At the r2SCAN level, Ba3Sc2O6 (I4/mmm) shows a volume of the unit cell of 368.7 Å³ and a number of formula units Z of 2. At the PBEsol level, Ge₆SSe₄Te (No. 156) shows a unit cell volume of 266.1 Å³, a number of formula units Z of 1 and a volume per atom of 22.17 Å³. According to r2SCAN, D022 hafnium trialuminide has a volume of the unit cell (8 atoms) of 136.2 Å³ and a volume per atom of 17.02 Å³. At the r2SCAN level, Yb₂Co₁₂P₇ (No. 174) shows a conventional cell volume (Z = 1) of 246.1 Å³. According to r2SCAN, BaMnSbF (No. 129) has a unit cell volume of 197.4 Å³ and a number of formula units Z of 2. According to r2SCAN, VNi2 (C2/m) has a unit-cell volume (Z = 2) of 66.79 Å³ and a volume per atom of 11.13 Å³. According to r2SCAN, La₆PtAg₅ (No. 65) has a cell volume V of 650.6 Å³ and a number of formula units Z of 2. According to PBE, K₃Ta₂AsS₁₁ (No. 9) has a unit cell volume (Z = 4) of 1825 Å³. According to PET-OMat-S (machine-learned potential), Y₄SiSeS₂ (No. 10) has a volume of the conventional unit cell of 183.4 Å³, a number of atoms in the cell of 8 and a volume per atom of 22.92 Å³. According to HSE06, Pt₂P₃N (No. 4) has a conventional cell volume of 167.2 Å³, a number of atoms in the cell of 12 and a volume per atom of 13.93 Å³. According to r2SCAN, LaY2O4I (P4/mmm) has a unit cell volume of 153.2 Å³ and a number of formula units Z of 1. According to r2SCAN, LaCu2Au4 (P21/c) has a unit cell volume (Z = 8) of 1032 Å³ and a volume per atom of 18.43 Å³. At the r2SCAN+rVV10 level, C₁₆H₁₄CdN₆S₄ (No. 2) shows a volume of the conventional unit cell of 503.1 Å³ and a number of atoms in the cell of 41. At the r2SCAN+rVV10 level, MgNb2O6 (P42/mnm) shows a conventional cell volume (Z = 2) of 203.8 Å³ and a volume per atom of 11.32 Å³. According to BEEF-vdW, Ti₃SSe₃Te₂ (No. 156) has a unit cell volume (9 atoms) of 226.1 Å³. At the MACE-MPA-0 (machine-learned potential) level, Hg₃S₂Se (No. 71) shows a unit cell volume of 273.8 Å³, a number of atoms in the cell of 12 and a volume per atom of 22.81 Å³. According to r2SCAN, LaRu₂Si₂N (No. 139) has a cell volume V of 192.3 Å³ and a number of atoms in the cell of 12. At the PBE level, Cu₂BaGeO₄ (No. 164) shows a unit-cell volume of 139.8 Å³ and a number of formula units Z of 1. At the vdW-DF3-opt2 level, double perovskite Cs2NaFeCl6 (Fm-3m) shows a unit-cell volume (Z = 4) of 1079 Å³ and a volume per atom of 26.97 Å³. At the r2SCAN level, KMg₂GaO₄ (No. 121) shows a unit cell volume of 208.7 Å³ and a number of atoms in the cell of 16. At the r2SCAN+rVV10 level, Ti₅O₂ (No. 12) shows a conventional cell volume (28 atoms) of 359.2 Å³ and a volume per atom of 12.83 Å³. According to r2SCAN+U, Na₂PbUBr₈ (No. 10) has a unit-cell volume of 418.3 Å³ and a number of formula units Z of 1. At the r2SCAN level, Ti₄IrRh (No. 123) shows a volume of the conventional unit cell of 91.35 Å³, a number of formula units Z of 1 and a volume per atom of 15.22 Å³. At the TM level, akermanite dicalcium magnesium disilicate shows a volume of the unit cell of 304.6 Å³ and a number of atoms in the cell of 24.